DFT results

| Compound | Space group | Functional | Remark | Density of electronic states g(E) within roughly 0.2 eV on either side of the Fermi level [states/eV per atom] | Fermi-surface average of v_F [10⁵ m/s] | Spin polarization P close to the Fermi level [%] | Highest spin moment of any atom [μ_B] |
|---|---|---|---|---|---|---|---|
| Mo2Mn | I4/mmm | GGA-PBEsol | not the ground state | 1.204 | 3.747 | 38.33 | 1.129 |